Formula	Symmetry	Theory	RPA underbinding in the cohesive energy [eV per atom]
anti-Ruddlesden–Popper Ca4As2O	I4/mmm	derived from diffusion Monte Carlo on cohesion (with LDA's fixed nodes) and from the RPA on formation and cohesion (on r2SCAN's orbitals)	0.22